With r²SCAN+U, we obtain for Mn₂FeF₆ (manganese iron fluoride) in P4₂/mnm an entropy of lattice vibrations at 50 K of 17.1 J/(mol K), an entropy of lattice vibrations at 100 K of 63.9 J/(mol K), an entropy of lattice vibrations at 200 K of 159.3 J/(mol K), an entropy of lattice vibrations at 298 K of 233.1 J/(mol K), an entropy of lattice vibrations at 600 K of 378.9 J/(mol K) and an entropy of lattice vibrations at 1000 K of 490.5 J/(mol K).
With PBEsol+DMFT, we obtain for Co3PtNi2 in I41/amd (-1.2% biaxial strain in the (001) plane) a linear specific heat coefficient γ of 114.78 mJ/(mol K²).
With r2SCAN, we obtain for the La-Ni-Ga compound La₂Ni₃Ga in P6₃/mmc a hull distance of 57 meV/atom, a cohesive energy E_c of 4.50 eV per atom, a total density of states (TDOS) at E_F of 0.80 per eV per atom, a band-structure Sommerfeld coefficient γ_band of 11.28 mJ/(mol K²) and a volumetric mass density of 7.16 g cm⁻³.
With r²SCAN+U, we obtain for FeAs2O6 in C2/m an entropy of lattice vibrations at 50 K of 5.4 J/(mol K), an entropy of lattice vibrations at 100 K of 25.2 J/(mol K), an entropy of lattice vibrations at 200 K of 79.2 J/(mol K), an entropy of lattice vibrations at 298 K of 132.3 J/(mol K), an entropy of lattice vibrations at 600 K of 258.3 J/(mol K) and an entropy of lattice vibrations at 1000 K of 366.3 J/(mol K).
Calculations on the Mg-Co-In compound MgCoIn₅ in P4/mmm with r2SCAN yield a hull distance of 71 meV/atom, a cohesive energy E_c of 2.62 eV per atom, a total density of states (TDOS) at E_F of 0.39 per eV per atom, a band-structure Sommerfeld coefficient γ_band of 6.44 mJ/(mol K²) and a volumetric mass density of 7.13 g cm⁻³.
Calculations on Al5As3Se3 in Pmm2 with r2SCAN yield an entropy of lattice vibrations at 50 K of 35 J/(mol K), an entropy of lattice vibrations at 100 K of 104 J/(mol K), an entropy of lattice vibrations at 200 K of 227 J/(mol K), an entropy of lattice vibrations at 298 K of 319 J/(mol K), an entropy of lattice vibrations at 600 K of 498 J/(mol K) and an entropy of lattice vibrations at 1000 K of 636 J/(mol K).
With PBEsol+DMFT, we obtain for the Ni-Sn compound Ni₂Sn₃ in P3̄m1 (on the lattice of Ni2In3) a linear specific heat coefficient γ of 6.225 mJ/(mol K²).
Calculations on the La-Pd-Zn compound LaPd₂Zn₂ in C2/m with r2SCAN yield a hull distance of 52 meV/atom, a cohesive energy E_c of 3.66 eV per atom, a total density of states (TDOS) at E_F of 0.53 per eV per atom, a band-structure Sommerfeld coefficient γ_band of 6.25 mJ/(mol K²) and a volumetric mass density of 8.25 g cm⁻³.
With PBEsol+DMFT, we obtain for NbMo₂Se₆ (niobium molybdenum selenide) in Cm a linear specific heat coefficient γ of 10.494 mJ/(mol K²).
With r2SCAN, we obtain for CuAuAl₂Se₄ (copper gold aluminum selenide) in I4̄2m a heat capacity C_v at 50 K of 71.2 J/(mol K), a heat capacity C_v at 100 K of 124.0 J/(mol K), a heat capacity C_v at 200 K of 170.4 J/(mol K), a heat capacity C_v at 298 K of 184.8 J/(mol K), a heat capacity C_v at 600 K of 196.0 J/(mol K) and a heat capacity C_v at 1000 K of 198.4 J/(mol K).
Calculations on Ca₂MnRhO₆ (calcium manganese rhodium oxide) in P2₁/m with r²SCAN+U yield a hull distance of 36 meV/atom, a total density of states (TDOS) at E_F of 0.35 per eV per atom, a band-structure Sommerfeld coefficient γ_band of 8.2 mJ/(mol K²) and a volumetric mass density of 5.11 g cm⁻³.
Calculations on the Sr-Ga compound Sr₅Ga₄ in C2/m with r2SCAN yield a hull distance of 51 meV/atom, a cohesive energy E_c of 2.67 eV per atom, a total density of states (TDOS) at E_F of 0.59 per eV per atom, a band-structure Sommerfeld coefficient γ_band of 12.42 mJ/(mol K²) and a volumetric mass density of 4.05 g cm⁻³.